DFT results

r2SCAN meta-GGA predicts that the Re-Fe compound Re2Fe7 (P-3m1, no. 164) has a shear modulus of 112 GPa and a Young's modulus of 289 GPa.
r2SCAN meta-GGA predicts that the Sc-Mg-Rh compound Sc4MgRh3 (P4/mmm, no. 123) has a volume of 17.7 Å³/atom.
r2SCAN meta-GGA predicts that ScZr3Co2 (Pmc21) has an electrons per atom (filled shells, Sc 3d) of 1.8, a band centre from the Fermi level (filled shells, Sc 3d) of -1.55 eV, an electrons per atom (filled shells, Zr 4d) of 3.2, a band centre from the Fermi level (filled shells, Zr 4d) of -1.80 eV, an electrons per atom (filled shells, Co 3d) of 7.9 and a band centre from the Fermi level (filled shells, Co 3d) of -2.10 eV.
r2SCAN+SOC gives the Y-Pd-Ag compound Y2PdAg (P4/mmm, no. 123) (+1% biaxial strain parallel to (110)) a calculated band gap of 0.00 eV.
HSE06 hybrid DFT predicts that CaRh3SiGe (P-6m2, no. 187) has a lowest optical phonon at the zone centre (negative if imaginary) of 81.97 cm⁻¹.
HSE06 with spin-orbit coupling gives HgZnSi2As4 (I-4, no. 82) an excess of the least direct gap over the band gap by HSE06 with spin-orbit coupling of 0.00 eV and a narrowing of HSE06's band gap by spin-orbit coupling of 0.10 eV.
vdW-DF-cx predicts that Cu substituting for Mn in MoMnFeAl (P4mm) (1 in 8) has a density of states within about 0.4 eV of the Fermi level of 0.685 states/eV per atom.
r2SCAN+rVV10 predicts that the rubidium indium uranium bromide RbIn2UBr8 (P2/m, no. 10) has an electrons per atom (filled shells, U 5f) of 2.9, a band centre from the Fermi level (filled shells, U 5f) of -1.16 eV, an electrons per atom (filled shells, Br 4p) of 5.3 and a band centre from the Fermi level (filled shells, Br 4p) of -3.07 eV.
r2SCAN meta-GGA gives the scandium titanium niobium boride ScTiNbB6 (P6_3/mmc, no. 194) a net magnetic moment of 0.00 μB/atom.
r2SCAN meta-GGA gives Hf6Ge2B (P-62m, no. 189) a states at the Fermi level per eV per atom of its element (Hf 5d) of 0.53, a states at the Fermi level per eV per atom of its element (Ge 4s) of 0.005, a states at the Fermi level per eV per atom of its element (Ge 4p) of 0.10 and a states at the Fermi level per eV per atom of its element (B 2p) of 0.069.
r2SCAN+rVV10 gives Cs3SbO3 (P2_13, no. 198) (absolute temperature 300 K) a median free path (heat carriers) of 18 nm, a median speed (heat carriers) of 1.4 km/s and a median lifetime (heat carriers) of 10 ps.
DFT (PBEsol) gives the Hf-Pd-In compound HfPd2In (P4/mmm, no. 123) (+1.5% uniaxial strain parallel to [100]) a calculated band gap of 0.00 eV. Measurements on unstrained HfPd2In (Heusler, Fm-3m) find a band gap of 0 eV (a metal, no gap).
MACE-MPA-0 (machine-learned potential) predicts that the barium calcium iridium oxide Ba3CaIr2O8 (P-3m1, no. 164) has a volume of 17.2 Å³/atom.
r2SCAN meta-GGA gives the barium magnesium germanide BaMgGe (P4/nmm, no. 129) a states at the Fermi level per eV per atom of its element (Ba 5d) of 0.074, a states at the Fermi level per eV per atom of its element (Ge 4s) of 0.001 and a states at the Fermi level per eV per atom of its element (Ge 4p) of 0.14.
r2SCAN meta-GGA predicts that the sodium nickel titanium oxide Na2Ni3TiO6 (C2/m, no. 12) has a bulk modulus of 156 GPa.
r2SCAN+U predicts that Ni2NbBO6 (Pnma) has an electrons per atom (filled shells, O 2p) of 5.0 and a band centre from the valence band top (filled shells, O 2p) of -3.30 eV.
r2SCAN meta-GGA predicts that CsNbBr6 (R-3m) has a calculated band gap of 1.57 eV.
r2SCAN with HSE06 band edges gives a Pt-on-Na antisite (PtNa) in sodium platinum hydride Na2PtH6 (Fm-3m, no. 225) a transition level above valence band (-1/-2) of 4.38 eV and a transition level below conduction band (-1/-2) of 0.22 eV.
r2SCAN+rVV10 gives Ba3(BO3)Br3 (P-1, no. 2) a formation energy of -2.87 eV/atom.
r2SCAN + spin-orbit coupling predicts that electrons as charge carriers in strontium tin fluoride SrSnF6 (Fm-3m, no. 225) has a Seebeck coefficient at 900 K (doping 1e+18 per cm³) of -595 μV/K, a Seebeck coefficient at 900 K (doping 1e+19 per cm³) of -397 μV/K, a Seebeck coefficient at 900 K (doping 1e+20 per cm³) of -208 μV/K and a Seebeck coefficient at 900 K (doping 1e+21 per cm³) of -66 μV/K.
r2SCAN+rVV10 predicts that C15H9I2N (P-1, no. 2) has a hole mass (at 3° from a) of 1.3 m_e, a hole mass (at 7° from [01−1]) of 7.1 m_e and a hole mass (at 18° from [111]) of 39 m_e.
r2SCAN+SOC gives HfPtPdCu (I-4m2) (+2.4% biaxial strain in the (001) plane) (remark: doubtful) an energy relative to the unstrained cell of 12.22 meV/atom.
r2SCAN+rVV10 predicts that the cubic KHgF3(110)/cubic ZnSe(110) interface has a work of separation of 0.94 J/m², a shortest distance across of 1.91 Å and an interface dipole of -0.94 eV.
r2SCAN meta-GGA gives In7GeIrO8 (F-43m, no. 216) an energy above hull of 0.0 meV/atom, a cohesive energy of 4.50 eV/atom, a density of 7.57 g/cm³ and a formation energy with spin-orbit coupling of -1.527 eV/atom.
r2SCAN meta-GGA predicts that the yttrium lutetium bismuth oxide YLuBiO2 (I4mm, no. 107) (remark: without LO-TO splitting) has a highest zone-center phonon frequency of 554 cm-1.
r2SCAN meta-GGA predicts that Ti3Nb3B4 (Amm2) has a magnetisation of 0.052 T and a spin polarisation at Fermi level of -10 %.
r2SCAN meta-GGA predicts that K3ErSi2O7 (P6_3/mcm, no. 193) has a hole mass (in the ab plane) of 1.6 m_e and a hole mass (along c) of 9.4 m_e.
DFT (PBEsol) predicts that the indium gallium phosphide InGaP2 (Pmn2_1, no. 31) has a lowest optical phonon at the zone centre (negative if imaginary) of 51.57 cm⁻¹, a mean lattice thermal conductivity at 300 K of 37.44 W/(m K) and a mean lattice thermal conductivity at 300 K with a single isotope of each element of 38.35 W/(m K).
r2SCAN meta-GGA gives La2Cu2GeSi (P-6m2, no. 187) a phonon-limited resistivity at 300 K of 56.0 μΩ cm.
r2SCAN+D3(BJ) gives a 2D sheet of tungsten molybdenum sulfide W2MoS6 (Cm, no. 8) (1 layer thick) a cleavage energy of 0.45 J/m2.
r2SCAN meta-GGA gives K2Sr(SeO4)2 (R-3m, no. 166) an energy above hull of 0.0 meV/atom, a cohesive energy of 4.11 eV/atom and a density of 3.82 g/cm³.
r2SCAN+rVV10 gives the orthorhombic CsO(011)/hexagonal BaAgSb(0001) interface a work of separation of 0.59 J/m², a shortest distance across of 2.53 Å and an interface dipole of -0.76 eV.